formula & space group & case & functional & volume [Å³ per atom] \\
\hline
Ge3 Se2 Sn1 Te2 & P4mm, no. 99 & -1.6% uniaxial strain along [110] & DFT (r2SCAN) & 26.1 \\
As1 Bi1 Li6 & P$\bar{6}$m2, no. 187 & - & DFT (LDA) & 17.5 \\